First-principles data

LuHfTaN<sub>4</sub> (Cmc2<sub>1</sub>)
functional: r2SCAN
volume of the unit cell (28 atoms): 333.5 Å³

cuprite-type Ag<sub>2</sub>O
functional: rev-vdW-DF2
conventional cell volume (6 atoms): 107.6 Å³
volume per atom: 17.94 Å³

MnGa<sub>2</sub>SiO<sub>6</sub> (P-6m2)
functional: PBEsol
unit cell volume: 104.7 Å³
number of atoms in the cell: 10

Ti<sub>3</sub>GeO<sub>8</sub> (C222)
functional: r2SCAN
unit cell volume: 268.3 Å³
number of atoms in the cell: 24

SbBO<sub>3</sub> (P2<sub>1</sub>/m)
functional: PBE
unit cell volume (10 atoms): 147.2 Å³

Cd<sub>3</sub>HgSTe<sub>3</sub> (R3m)
functional: MACE-MPA-0 (machine-learned potential)
unit-cell volume (hexagonal axes): 650.1 Å³
number of formula units Z: 3

La<sub>2</sub>BiAlO<sub>6</sub> (P4/mmm)
functional: MACE-MPA-0 (machine-learned potential)
volume of the conventional unit cell: 140.1 Å³
number of formula units Z: 1

SrCa7In16O32 (P-43m)
functional: r2SCANh
unit cell volume (56 atoms): 799.1 Å³
volume per atom: 14.27 Å³

Rh2IrSb (I4/mmm)
functional: PBEsol
volume of the conventional unit cell: 120.6 Å³
number of atoms in the cell: 8

In (Im-3m)
functional: PBE
unit cell volume (2 atoms): 54.94 Å³

MgB<sub>2</sub>SiN<sub>4</sub> (I-42m)
functional: MACE-MPA-0 (machine-learned potential)
unit cell volume (Z = 2): 132.0 Å³

Eu2HoTaO6 (P21/c)
functional: r2SCAN
unit-cell volume (20 atoms): 276.0 Å³

AgCuO4 (Amm2)
functional: PBE
unit-cell volume: 131.1 Å³
number of formula units Z: 2
volume per atom: 10.92 Å³

CrMoPt6 (P-6m2)
functional: vdW-DF-C09
conventional cell volume (Z = 1): 118.1 Å³
volume per atom: 14.76 Å³

FeNi<sub>4</sub>Zn<sub>2</sub>B<sub>2</sub>As (P4/mbm)
functional: r2SCAN
unit-cell volume (Z = 2): 213.2 Å³
volume per atom: 10.66 Å³

Zn<sub>7</sub>Si<sub>9</sub>Sb<sub>16</sub> (P-4)
functional: r2SCAN
volume of the unit cell (Z = 1): 886.4 Å³
volume per atom: 27.70 Å³